Simulation summary

Formula & Symmetry & System & Method & Remark & Defect formation energy at mid-gap [eV] \\
\hline
monoclinic ordered SrSe$_{0.2}$S$_{0.8}$ & C2/m & F at the S position, 4i, frac. coords. 0.2 0 0.3, growth conditions minimizing the defect's E$_{form}$ & r2SCAN+rVV10 with HSE06 band edges & further charges may be stable & -0.35 \\
orthorhombic Mg$_2$GeS$_4$ & Pnma & Ge monovacancy, growth conditions giving the lowest defect formation energy & r2SCAN with HSE06 band edges & further charges may be stable & 2.36 \\
trigonal BaMg$_2$Bi$_2$ & P-3m1 & Te at the Bi position, growth conditions giving the lowest defect formation energy & r2SCAN+rVV10 with HSE06 band edges & - & 0.22 \\
rhombohedral HgGa$_4$P$_4$Se & R3m & Si at the Ga position, Wyckoff 3a (0, 0, 0.8), at the chemical potential limit that most favors the defect & r2SCAN with HSE06 band edges & - & 0.50 \\
tetragonal Ca$_4$GeP$_4$ & P4$_2$/nmc & Ge antisite on the Ca site, growth conditions giving the lowest defect formation energy & r2SCAN with HSE06 band edges & further charges may be stable & 1.58 \\
Bi4Ta2O11 & P-1 & interstitial Ta, in the growth that favours it most & r2SCAN with HSE06 band edges & further charges may be stable & 3.46 \\
monoclinic Zn$_3$TeS$_2$ & Cc & native S interstitial, growth conditions giving the lowest defect formation energy & r2SCAN with HSE06 band edges & further charges may be stable & 2.82 \\
orthorhombic Sb2Se3 & Pnma & F on Se's site, site 4c at 0.37 0.25 0.55, in the growth that favours it most & r2SCAN+rVV10 with HSE06 band edges & further charges may be stable & 0.51 \\
rhombohedral RbYO$_2$ & R-3m & native Y interstitial, growth conditions giving the lowest defect formation energy & r2SCAN with HSE06 band edges & further charges may be stable & 4.61 \\
orthorhombic Dy$_2$ZnS$_4$ & Pnma & S monovacancy, 8d site (0.17, 0.52, 0.25), growth conditions most favorable to the defect & r2SCAN with HSE06 band edges & further charges may be stable & 1.50 \\
monoclinic Cu$_2$CdSiTeSe$_3$ & Cm & Mg at the Cu position, growth conditions giving the lowest defect formation energy & r2SCAN with HSE06 band edges & - & 0.80 \\
chalcopyrite AgInTe$_2$ & - & Ni at the In position, growth conditions giving the lowest defect formation energy & r2SCAN+rVV10 with HSE06 band edges & - & 0.93 \\
3R-WS$_2$ & - & F at the S position, Wyckoff 3a (0, 0, 0.42), at the chemical potential limit that most favors the defect & r2SCAN+rVV10 with HSE06 band edges & - & 1.82 \\
cubic Y2O3 & Ia-3 & interstitial Pd, in the growth that favours it most & r2SCAN with HSE06 band edges & further charges may be stable & 3.73 \\
orthorhombic Sr$_2$Al$_6$O$_{11}$ & Pnnm & O monovacancy, Wyckoff site 8h, x = 0.15, y = 0.95, z = 0.16, growth conditions giving the lowest defect formation energy & r2SCAN with HSE06 band edges & further charges may be stable & 0.39 \\
rhombohedral ZnInGaO$_4$ & R3m & Cr at the Ga position, growth conditions giving the lowest defect formation energy & r2SCAN with HSE06 band edges & - & 0.57 \\
wurtz-stannite Cu$_2$HgSiS$_4$ & - & Si antisite on the Cu site, growth conditions giving the lowest defect formation energy & r2SCAN with HSE06 band edges & further charges may be stable & 2.66 \\
tetradymite (Bi$_2$Te$_2$S) & - & Te monovacancy, growth conditions giving the lowest defect formation energy & r2SCAN+rVV10 with HSE06 band edges & further charges may be stable & 0.93 \\
monoclinic Ca$_{11}$Al$_{14}$O$_{32}$ & C2 & F at the O position, Wyckoff 4c, x = 0.22, y = 0.3, z = 0.63, in the chemical potential limit that most favors the defect & r2SCAN with HSE06 band edges & - & -1.14 \\
rhombohedral Bi$_3$InTe$_6$ & R3m & Bi monovacancy, Wyckoff 3a (0, 0, 0.1), at the chemical potential limit that most favors the defect & r2SCAN+rVV10 with HSE06 band edges & further charges may be stable & 1.15 \\
tetragonal KBH$_4$ & - & Sr at the K position, chemical potentials set by the host's decomposition products & r2SCAN with HSE06 band edges & - & 0.21 \\
monoclinic ordered Ga$_{0.125}$Al$_{0.875}$N & Cm & N monovacancy, 4b position, fractional coordinates 0.15, 0.25, 0.17, optimal growth conditions for forming the defect & r2SCAN with HSE06 band edges & - & 3.12 \\
tetragonal In$_2$MoO$_6$ & P4$_2$/mnm & O monovacancy, defect at 4f (0.28, 0.28, 0), synthesis conditions under which it forms most readily & r2SCAN with HSE06 band edges & further charges may be stable & -1.42 \\
InAs & - & Re at the In position, growth conditions giving the lowest defect formation energy & r2SCAN+rVV10 with HSE06 band edges & - & 2.40 \\